Calculated properties

compound, symmetry, method, minimum site-exchange energy of two unlike atoms [eV]
Mn3SiTa2, "P63/mmc, hexagonal", r²SCAN, 0.51